Computed values

compound & symmetry & functional & remark & total spin moment [μB/formula unit] \\
\hline
CaFeF4 & C2/c, No. 15 & r²SCAN+U & - & 4.00 \\
BaSr2FeO5 & Immm, No. 71 & LDA & - & 2.75 \\
Na2(BH4)Cl & I41/a, No. 88 & r²SCAN+rVV10 & - & 0.00 \\
CoMnP & Pnma, No. 62 & GGA-PBEsol & - & 2.88 \\
Mn5Ti3Ge2O20 & P2/m, No. 10 & r²SCAN+U & the magnetic order is undecided & 3.0 \\
K2HgPdF6 & Fm-3m, No. 225 & HSE & - & 0.00 \\
TaMn4Mo5 & P4/mmm, No. 123 & LDA & another spin order may be lower & 4.07 \\
KFe2S3 & Cmcm, No. 63 & GGA-PBE & - & 0.00 \\
W2CrTe4Se2 & P3m1, No. 156 & BLYP & another spin order may be lower & 2.06 \\
CdGa6Al & Pm & r²SCAN+rVV10 & - & 0.00 \\
ErTaO4 & P2/c, No. 13 & r²SCAN & 4f moments left out & 0.00 \\
Cr2NiSn3 & Cmmm, No. 65 & HSE & another spin order may be lower & 7.7 \\
Ca4RhIn & C2/c, No. 15 & r²SCAN & - & 0.00 \\
RaCd30S31 & R-3 & r²SCANh & - & 0.00 \\
Zr2Ir & I4/mcm & GGA-PBE & - & 0.00 \\
ScZr3Fe3RuSn4 & Pm, No. 6 & r²SCAN & - & 0.00 \\